First-principles data

Crystal  Symmetry  Case  Method  Remark  Result
hafnium tantalum niobium nitride (Hf3Ta2NbN6)  P3m1  -  PBEsol+DMFT  -  maximum dynamically screened moment of a d shell in the paramagnetic state 0.000 μB; max. instantaneous d moment 1.574 μB; m*/m_band 1.007
β-gallium(III) oxide  -  Cl_i diffusion, 1+ charge state  HSE06  this method missed its lab check  migration energy along the [0 1 0] direction 0.31 eV
SrZn4S5  P213  -  r2SCAN+rVV10  -  magnetic moment per atom 0.00 μB per atom
wurtzite-derived Mg2SbN3  -  -  HSE06  -  theoretical lowest direct bandgap 2.70 eV; theoretical Eg^SOC 2.70 eV